Computed values

Task: estimate the PET-OMAD-S (machine-learned potential) result for rhombohedral ordered Cs0.8K0.2H [No. 166] (remark: without LO-TO splitting).
Answer: highest-frequency Γ mode without LO–TO splitting 658 cm-1

Task: estimate the r2SCAN meta-GGA result for rhombohedral CsBe2(BO3)F2 [No. 155] (remark: without LO-TO splitting).
Answer: highest-frequency Γ mode without LO–TO splitting 1297 cm-1

Q: What does PET-MAD-S 1.6 (machine-learned potential) give for orthorhombic HgMg2ZnSeTe3 [No. 38] (remark: without LO-TO splitting)?
A: The highest-frequency Γ mode without LO–TO splitting is 281 cm-1.

Task: estimate the r2SCAN meta-GGA result for orthorhombic Ba2CuO3 [No. 71] (biaxially strained by -0.75% in the (001) plane) (remark: without LO-TO splitting).
Answer: highest-frequency Γ mode without LO–TO splitting 455 cm-1